Compound, Symmetry, Case, Theory, Remark, Result, experimental value
Y2RhSn, P21/m, "(010) surface, 7.7 Å film", r2SCAN+SOC, doubtful: it includes the strain energy of another functional's geometry, γ_surf 1.24 J/m^2, -
L10 MnPd, -, -, r2SCAN+DMFT at 600 K with a fixed double counting, -, "light transmittance τv (metal film, thickness 10 nm, DMFT) 18 %; Eg from paramagnetic DMFT optics 0.0 eV; DMFT optical spectral weight below 0.5 eV relative to band theory 38 %; α_DMFT(λ = 5000 nm) 27.9 per μm; reflectivity at 5000 nm (DMFT) 84 %; solar absorptance αs of a planar surface (DMFT) 37.2 %", -
MgAlB4, Pbam, -, DFT (r2SCAN), -, ωp 5.14 eV; RMS Fermi velocity 10.7 ×10⁵ m/s; ρ0 × λ 20.4 ×10⁻¹⁶ Ω m²; minimum plasma energy ħω_p 3.16 eV; plasma frequency along the direction where it is highest 7.57 eV; best-axis ρλ 9.65 ×10⁻¹⁶ Ω m², -
(NO)(PF6), P21, (11-1) surface, r2SCAN+rVV10, -, γ_surf 0.20 J/m^2, -
MnSn2, I4/mcm, under uniaxial strain of +0.8% in the [001] direction, DFT (PBEsol), -, density of states within about 0.2 eV of the Fermi energy 0.544 states/eV per atom; spin polarization near EF -32.50 %; maximum spin magnetic moment on a single atom 2.239 Bohr magnetons; magneto-crystalline anisotropy energy per atom (positive values indicate an easy axis) -0.152 meV per atom; Ku -1.294 MJ/m³; orbital magnetic moment of the most magnetic element 0.035 Bohr magnetons, "unstrained MnSn2 (tetragonal, I4/mcm): ordered moment 2.33 μB (for Mn, 4.2 K)"
Cd3Zn3S2Se4, P3m1, -, hybrid DFT (HSE06), -, formation energy per atom -0.80 eV/atom, -
TlReOCl4, C2/m, -, r2SCAN+rVV10 shifted to the HSE06 gap, -, long-wavelength refractive index 3.06; ε∞ 9.36; refractive index at 589 nm 1.80; Δn (long-wavelength limit) 1.816; birefringence Δn at 589 nm 1.928; threshold energy for direct absorption of 1 per micrometer 1.08 eV, -
Ca4Cu3Zn2As5, P63/mmc, -, DFT (r2SCAN), -, conduction-band effective mass parallel to the ab plane 0.13 m₀; me* along c 22 m₀, -
stibioclaudetite (SbAsO3), P21/c, "F on O's site, site 4e at 0.02 0.59 0.67", hybrid DFT (HSE06), -, trap level Et − Ev (+1/−1) 2.89 eV; trap depth Ec − Et (+1/−1) 1.61 eV, -
Ti4Co, I4/m, "(100) face, d_slab = 14.0 Å", HISS, -, work function φ 3.73 eV, -
BaZnIn, P63/mmc, -, DFT (r2SCAN), -, nearest-neighbour Zn–In distance 2.88 Å; nearest-neighbour Ba–In distance 3.52 Å; nearest-neighbour Ba–Zn distance 3.60 Å, -
Ta2Al, I41/amd, -, DFT (r2SCAN), -, DOS at the Fermi level (SOC included) 0.34 per eV per atom; atomization energy per atom with SOC 6.43 eV/atom, -
K2H2Po, C2/c, -, r2SCAN+rVV10, -, me* along c 0.67 m₀; electron effective mass me* along the b direction 0.83 m₀; effective mass of electrons normal to the (100) plane 2.3 m₀, -
Zn2GeSiAs4, I-42m, -, r2SCAN+SOC, "The undoped crystal's own electrons and holes change the coefficient by 10 μV/K or more up to 10¹⁹ per cm³ at 300 K, up to 10²⁰ at 600 K and up to 10²⁰ at 900 K, and the second set's often at heavier doping and lower temperature too. Those values, of which some even have their sign reversed, hang on the overlap, and on giving electrons and holes the same relaxation time. r2SCAN can close a real gap. HSE06 gives these bands a gap of 0.35 eV", thermopower of the undoped material at room temperature assuming DOS-proportional scattering -86 μV K⁻¹; thermopower of the undoped material at 600 K assuming DOS-proportional scattering -93 μV K⁻¹; thermopower of the undoped material at 900 K assuming DOS-proportional scattering -86 μV K⁻¹, -
CsSnSe3, P-1, "Sb_Se center, 2i site at (0.19, 0.62, 0.61), under the growth conditions most favorable for the defect", r2SCAN+rVV10 with HSE06 band edges, -, defect formation enthalpy with the Fermi energy at midgap 1.32 eV, -
CaO2, I4/mmm, -, DFT (r2SCAN), -, E_above_hull 80 meV per atom; cohesive energy 4.67 eV/atom; density 3.33 g cm⁻³, density 3.23 g/cm³
K2NaUCl6, P21/c, -, r2SCAN+U, -, avg. Bader vol. (K) 22.2 Å³; avg. Bader vol. (Na) 9.3 Å³; avg. Bader vol. (U) 21.6 Å³; avg. Bader vol. (Cl) 36.7 Å³, -
27R-SiC, R3m, -, DFT (r2SCAN), -, lowest optical-branch frequency at the BZ center (negative for an imaginary mode) 103.4 cm-1; average high-frequency dielectric constant 6.616; long-wavelength refractive index n∞ averaged over polarisation directions 2.572; birefringence (ne − no) 0.046, "SiC (hexagonal (synthetic moissanite), P63mc): size of the birefringence 0.043 (single crystal, at 589 nm); SiC (phase not stated): electronic permittivity 6.7 (table mostly at 300 K), refractive index 2.6 (at 1060 nm, 298 K)"
Fm-3m BaO(100) on I41/amd TiO2(112), -, -, r2SCAN+rVV10 with HSE06 band edges, -, valence band offset of BaO with respect to TiO2 2.97 eV; conduction band offset of BaO with respect to TiO2 2.61 eV, -
Ta3W2, I4/mmm, (110) face, DFT (r2SCAN), "on (110), next to Ta and W", r2SCAN final-state (FS) energy of H2 split into neighbouring adsorbates -2.10 eV, -
Sn2PtS4Se2, Cm, "sheet, 2 layers", rev-vdW-DF2, -, conduction-band effective mass 1.05 m₀, -
4H-SiC(0001) covered by Zr3Cu4Si2, -, -, DFT (r2SCAN), -, interface energy 1.06 J/m^2, -
C3H5LiO4, P21/c, -, r2SCAN+rVV10, -, EFG Vzz (Li) 0.139 ×10²¹ V/m²; quadrupole asymmetry parameter for lithium 0.23; magnitude of the Li quadrupole coupling constant 0.135 MHz; highest NQR transition frequency for Li 0.068 MHz, -
Sc3MgFe8, R3m, -, DFT (r2SCAN), -, V/N 14.6 Å³ per atom, -
"amorphous B0.118C0.882:H (15 at.% H, 2.943 g/cc)", -, -, r2SCAN+rVV10, a learned potential made the glass; the glass is under strong stress; this method failed its lab check; its conductivities tend to be low, Allen–Feldman thermal conductivity κAF at T = 600 K 3.28 W m⁻¹ K⁻¹, -
CsCr5Se8, C2/m, -, DFT (r2SCAN), -, avg. Bader charge (Cs) 0.81 e; avg. Bader charge (Cr) 1.26 e; avg. Bader charge (Se) -0.89 e, -
BaCuF6, R-3m, -, DFT (r2SCAN), -, n(Ba 5p) per atom summed over filled states 6.0; DOS-weighted average of E − EF over occupied Ba 5p states -9.70 eV; n(Cu 3d) per atom summed over filled states 8.6; DOS-weighted average of E − EF over occupied Cu 3d states -4.53 eV; n(F 2p) per atom summed over filled states 5.6; DOS-weighted average of E − EF over occupied F 2p states -2.54 eV, -
CuHgPuO5, C2/c, -, DFT (r2SCAN), -, magnitude of ms(Cu) with SOC 0.62 Bohr magnetons; magnitude of ms(Pu) with SOC 1.67 Bohr magnetons; total spin magnetic moment with spin-orbit coupling 0.91 μB per formula unit, -
TaMnPt2, Fmmm, -, DFT (r2SCAN), -, magnetic moment per atom 0.79 μ_B/atom, -
Rb2Mg5As4, Cmcm, "V_Mg center, Wyckoff position 4c at (0, 0.01, 0.25)", r2SCAN+rVV10 with HSE06 band edges, -, unpaired-spin count for q = 0 0.00; unpaired-spin count for q = -1 1; unpaired-spin count for q = -2 0.00, -
SrZn11Ga, C2/m, -, DFT (r2SCAN), -, avg. Bader charge (Sr) 1.28 e; avg. Bader charge (Zn) -0.09 e; avg. Bader charge (Ga) -0.25 e, -
TiOs3Be8, P3m1, -, DFT (r2SCAN), -, colour parameter L* 79; CIE a* -1; b* value 0.00; CIELAB chroma C* 1, -